Calculated properties

Calculations on Sr$_3$La$_3$Zn$_2$RuO$_{12}$ in Cm, #8 with r2SCAN yield a volume of 13.9 Å³/atom.

With r2SCAN, we obtain for NbCrMn4 in F-43m a colour CIELAB (L*) of 80, a colour CIELAB (a*) of 0.00, a colour CIELAB (b*) of 0.00 and a colour CIELAB (C*) of 0.00.

Calculations on electrons as charge carriers in BeSnAsP in Cc, #9 with r2SCAN + SOC (remark: The undoped crystal's own electrons and holes change the coefficient by 10 μV/K or more up to 10¹⁸ per cm³ at 900 K, and the second set's often at heavier doping and lower temperature too. Those values hang on the gap, and on giving electrons and holes the same relaxation time. r2SCAN usually makes a gap too narrow. HSE06 gives these bands a gap of 1.34 eV) yield a highest power factor over relaxation time (300 K) of 8.1 ×10¹⁰ W/(m K² s), a highest power factor over relaxation time (600 K) of 36 ×10¹⁰ W/(m K² s) and a highest power factor over relaxation time (900 K) of 77 ×10¹⁰ W/(m K² s).

With r2SCAN, we obtain for Ba$_2$LaSbO$_6$ in C2/m, #12 an electron effective mass of 0.67 m_e.